{"compound": "Pb2SnSe3", "space_group": "P2_1/m", "method": "PBEsol", "mean Se-site bond distance (CN = 6) [Å]": 3.026}